At the r2SCAN level, GaNiCoSc (space group F-43m, #216) (remark: metallic, and in good metals electrons carry most of the heat) shows a bulk over shear modulus of 1.79, a longitudinal sound speed of 5.78 km/s, a transverse sound speed of 3.27 km/s, a mean sound speed of 3.64 km/s, a Debye temperature of 455 K and a minimum lattice thermal conductivity of 1.2 W/(m K).

According to r²SCAN+rVV10, BiInCoLa2 (space group P4/mmm, #123) (remark: metallic, and in good metals electrons carry most of the heat) has a bulk over shear modulus of 2.07, a longitudinal sound speed of 3.60 km/s, a transverse sound speed of 1.95 km/s, a mean sound speed of 2.18 km/s, a Debye temperature of 216 K and a minimum lattice thermal conductivity of 0.46 W/(m K).

At the r²SCAN+rVV10 level, Sn2AlZnAs4 (space group I-42m, #121) (remark: metallic, and in good metals electrons carry most of the heat) shows a bulk over shear modulus of 5.16, a longitudinal sound speed of 3.80 km/s, a transverse sound speed of 1.49 km/s, a mean sound speed of 1.69 km/s, a Debye temperature of 170 K and a minimum lattice thermal conductivity of 0.43 W/(m K).

At the r²SCAN+U level, BiNiO3 (bismuth nickelate) (space group R3, #146) shows a bulk over shear modulus of 1.92, a longitudinal sound speed of 4.72 km/s, a transverse sound speed of 2.62 km/s, a mean sound speed of 2.92 km/s, a Debye temperature of 384 K and a minimum lattice thermal conductivity of 1.1 W/(m K).

At the r2SCAN level, InBaF5 (space group P21/c, #14) shows a bulk over shear modulus of 2.18, a longitudinal sound speed of 3.87 km/s, a transverse sound speed of 2.06 km/s, a mean sound speed of 2.31 km/s, a Debye temperature of 271 K and a minimum lattice thermal conductivity of 0.69 W/(m K).

At the r2SCAN level, Al9Mg2Sr3 (space group Immm, #71) (remark: metallic, and in good metals electrons carry most of the heat) shows a bulk over shear modulus of 1.47, a longitudinal sound speed of 5.85 km/s, a transverse sound speed of 3.49 km/s, a mean sound speed of 3.87 km/s, a Debye temperature of 406 K and a minimum lattice thermal conductivity of 0.89 W/(m K).

According to r2SCAN, In2Pd5Ca (space group I4/mmm, #139) (remark: metallic, and in good metals electrons carry most of the heat) has a bulk over shear modulus of 3.33, a longitudinal sound speed of 4.07 km/s, a transverse sound speed of 1.89 km/s, a mean sound speed of 2.12 km/s, a Debye temperature of 244 K and a minimum lattice thermal conductivity of 0.65 W/(m K).

According to r2SCAN, PaYGe2O8 (space group I-4m2, #119) has a bulk over shear modulus of 2.63, a longitudinal sound speed of 6.55 km/s, a transverse sound speed of 3.29 km/s, a mean sound speed of 3.69 km/s, a Debye temperature of 465 K and a minimum lattice thermal conductivity of 1.3 W/(m K).

At the r2SCAN level, SrN2 (strontium diazenide) (space group C2/c, #15) (remark: metallic, and in good metals electrons carry most of the heat) shows a bulk over shear modulus of 1.76, a longitudinal sound speed of 5.32 km/s, a transverse sound speed of 3.02 km/s, a mean sound speed of 3.36 km/s, a Debye temperature of 402 K and a minimum lattice thermal conductivity of 1.0 W/(m K).

According to r2SCAN, HfNiRhPt (space group Pmmm) (remark: metallic, and in good metals electrons carry most of the heat) has a bulk over shear modulus of 1.96, a longitudinal sound speed of 5.01 km/s, a transverse sound speed of 2.76 km/s, a mean sound speed of 3.08 km/s, a Debye temperature of 374 K and a minimum lattice thermal conductivity of 0.98 W/(m K).

According to r2SCAN, ordered Zn2Zr0.5Ti0.5O4 (space group C2/m, #12) has a bulk over shear modulus of 2.69, a longitudinal sound speed of 6.72 km/s, a transverse sound speed of 3.35 km/s, a mean sound speed of 3.76 km/s, a Debye temperature of 499 K and a minimum lattice thermal conductivity of 1.5 W/(m K).

At the r²SCAN+rVV10 level, BaAlSbS4 (space group P21/m) shows a bulk over shear modulus of 2.05, a longitudinal sound speed of 3.15 km/s, a transverse sound speed of 1.71 km/s, a mean sound speed of 1.91 km/s, a Debye temperature of 190 K and a minimum lattice thermal conductivity of 0.41 W/(m K).

At the r2SCAN level, GaPd2CaSi (space group P4/nmm, #129) (remark: metallic, and in good metals electrons carry most of the heat) shows a bulk over shear modulus of 3.57, a longitudinal sound speed of 4.74 km/s, a transverse sound speed of 2.14 km/s, a mean sound speed of 2.42 km/s, a Debye temperature of 274 K and a minimum lattice thermal conductivity of 0.73 W/(m K).

According to r2SCAN, Mn2ZnS4 (space group Fd-3m, #227) (remark: metallic, and in good metals electrons carry most of the heat) has a bulk over shear modulus of 4.82, a longitudinal sound speed of 5.22 km/s, a transverse sound speed of 2.10 km/s, a mean sound speed of 2.38 km/s, a Debye temperature of 268 K and a minimum lattice thermal conductivity of 0.75 W/(m K).

At the r2SCAN level, In2Rh3Nb (space group P4/mmm, #123) (remark: metallic, and in good metals electrons carry most of the heat) shows a bulk over shear modulus of 2.51, a longitudinal sound speed of 5.16 km/s, a transverse sound speed of 2.63 km/s, a mean sound speed of 2.95 km/s, a Debye temperature of 347 K and a minimum lattice thermal conductivity of 0.91 W/(m K).

At the r²SCAN+U level, Ge2MoO6 (space group C2/c, #15) shows a bulk over shear modulus of 1.62, a longitudinal sound speed of 5.60 km/s, a transverse sound speed of 3.26 km/s, a mean sound speed of 3.62 km/s, a Debye temperature of 456 K and a minimum lattice thermal conductivity of 1.2 W/(m K).

According to r²SCAN+U, Ti4MgO8 (space group F-43m, #216) has a bulk over shear modulus of 2.01, a longitudinal sound speed of 7.53 km/s, a transverse sound speed of 4.12 km/s, a mean sound speed of 4.59 km/s, a Debye temperature of 602 K and a minimum lattice thermal conductivity of 1.7 W/(m K).

At the r²SCAN+rVV10 level, InLa3S6 (space group Cmc21, #36) shows a bulk over shear modulus of 2.51, a longitudinal sound speed of 4.58 km/s, a transverse sound speed of 2.34 km/s, a mean sound speed of 2.62 km/s, a Debye temperature of 261 K and a minimum lattice thermal conductivity of 0.58 W/(m K).

According to r2SCAN, Sr2BO3Br (space group P-3m1, #164) has a bulk over shear modulus of 1.83, a longitudinal sound speed of 4.79 km/s, a transverse sound speed of 2.70 km/s, a mean sound speed of 3.00 km/s, a Debye temperature of 340 K and a minimum lattice thermal conductivity of 0.82 W/(m K).

At the r²SCAN+U+rVV10 level, Mn2PdO6 (space group P-31m) shows a bulk over shear modulus of 1.55, a longitudinal sound speed of 5.17 km/s, a transverse sound speed of 3.04 km/s, a mean sound speed of 3.37 km/s, a Debye temperature of 455 K and a minimum lattice thermal conductivity of 1.3 W/(m K).

At the r2SCAN level, Nd2S3 (neodymium(III) sulfide) (space group Pnma, #62) shows a bulk over shear modulus of 2.06, a longitudinal sound speed of 4.96 km/s, a transverse sound speed of 2.69 km/s, a mean sound speed of 3.01 km/s, a Debye temperature of 311 K and a minimum lattice thermal conductivity of 0.69 W/(m K). In the lab, Nd2S3 (Pnma) shows a Debye temperature of 387 K (α, calorimetric, Debye fit to data above 150 K).

According to r2SCAN, YScZn (space group P4/nmm) (remark: metallic, and in good metals electrons carry most of the heat) has a bulk over shear modulus of 1.99, a longitudinal sound speed of 4.68 km/s, a transverse sound speed of 2.57 km/s, a mean sound speed of 2.86 km/s, a Debye temperature of 296 K and a minimum lattice thermal conductivity of 0.66 W/(m K).

According to r2SCAN, Zn2IrRuCo2Ta2 (space group P-4m2, #115) (remark: metallic, and in good metals electrons carry most of the heat) has a bulk over shear modulus of 2.80, a longitudinal sound speed of 4.93 km/s, a transverse sound speed of 2.42 km/s, a mean sound speed of 2.72 km/s, a Debye temperature of 337 K and a minimum lattice thermal conductivity of 0.94 W/(m K).

At the r²SCAN+U+rVV10 level, MnCs3Cl5 (space group I4/mcm, #140) shows a bulk over shear modulus of 1.77, a longitudinal sound speed of 2.86 km/s, a transverse sound speed of 1.62 km/s, a mean sound speed of 1.81 km/s, a Debye temperature of 166 K and a minimum lattice thermal conductivity of 0.33 W/(m K).